Simulation summary

Compound	Space group	System	Method	Long-time d-shell moment in the paramagnet (maximum over sites) [Bohr magnetons]	Largest equal-time local magnetic moment of any d shell [Bohr magnetons]	Effective mass enhancement
Ti2CoZn(110) surface	No. 123	4.2-Å-thick slab	PBEsol+DMFT	0.311	1.724	1.285